Calculated properties

Compound  Symmetry  Functional  Calculated absorption edge offset above E_g [eV]  Photon energy hν at the 10 per micron onset of direct absorption [eV]  α_dir(589 nm) [per μm]  Ideal PCE at 0.5 μm absorber thickness (direct transitions only) [%]
monoclinic C14H10Br2Cu2N4  P21/c, monoclinic  r²SCAN+rVV10 shifted to the HSE06 gap  0.17  2.00  19  22.2
CuUI6  C2  r²SCAN+rVV10 shifted to the HSE06 gap  0.01  1.42  12  31.7